DFT results

crystal & symmetry & method & conventional cell volume (Z = 1) [Å³] \\
\hline
Ga$_2$Mg$_6$O$_9$ & No. 162 & HSE06 & 163.2 \\